[r2SCAN+rVV10] a-As0.39Se0.31Ge0.3 (remark: a learned potential made the glass): vibrational entropy at 300 K = 4.59 k_B per atom, zero-point energy = 28.6 meV/atom